Formula; Symmetry; System; Functional; Chemical isomer shift of Ru relative to ruthenium metal [mm/s]; Signed quadrupole coupling constant (QCC) of Ru [mm/s]; EFG tensor eigenvalue V_zz for Ru [×10²¹ V/m²]; Electric field gradient asymmetry η at the ruthenium nucleus
MnRu2As; Fm-3m; 99Ru Mössbauer spectrum; r²SCAN; -0.59; 0.09; 1.11; 0.00
tetragonal intermetallic RuPd2Pt; P4mm; 99Ru Mössbauer spectrum; r²SCAN; -0.20; -0.10; -1.29; 0.00